Computed values

La3PtSi3 (space group Imm2, #44) by r2SCAN meta-GGA => total ms (with SOC) 0.57 μB per formula unit
Sr2Rh3Sb4 (space group Fmmm, #69) by r2SCAN meta-GGA => total ms (with SOC) 0.74 μB per formula unit
UCo3 (space group R-3m) by r2SCAN meta-GGA => total ms (with SOC) 1.54 μB per formula unit
La5Pt2Sn (space group I4/mcm, #140) by r2SCAN meta-GGA => total ms (with SOC) 0.61 μB per formula unit
TaNiAl (space group Imma, #74) by r2SCAN meta-GGA => total ms (with SOC) 0.29 μB per formula unit
Y3ScSn2 (space group Ibam, #72) by r2SCAN meta-GGA => total ms (with SOC) 0.12 μB per formula unit
Sc2AuAl3 (space group R-3m, #166) by r2SCAN meta-GGA => total ms (with SOC) 0.12 μB per formula unit
La6Co13Sb (space group I4/mcm, #140) by r2SCAN meta-GGA => total ms (with SOC) 20.41 μB per formula unit
PbMn4S8 (space group R-3m, #166) by r2SCAN meta-GGA => total ms (with SOC) 13.97 μB per formula unit